At the r²SCAN+rVV10 level, half-Heusler LuPdSb (F-43m) shows a magnetic moment of 0.00 μB per formula unit.
According to DFT (PBE), TmB2C2 (P4/mbm) (remark: 4f moments left out) has a magnetic moment of 0.00 μB per formula unit.
At the HSE06+D3 level, Mg2Ga2Se4S (P-3m1, No. 164) shows a net magnetic moment of 0.00 μB per formula unit.
According to DFT (r2SCAN), Zr2Re (I4/mmm, No. 139) has a total magnetic moment per formula unit of 0.00 Bohr magnetons.
According to r²SCAN+rVV10, Na2TeI2Cl4 (Pnnm, No. 58) has a magnetic moment of 0.00 μB/formula unit.
According to DFT (PBE), LaNiIn4 (Cmcm) has a total spin moment per formula unit of 0.00 μB.
According to DFT (r2SCAN), MoNi4P (Pmma) (remark: the magnetic order is undecided) has a magnetic moment of 0.85 μB/formula unit.
According to DFT (r2SCAN), La3Au (Cmcm) has a magnetic moment per formula unit of 0.00 μB.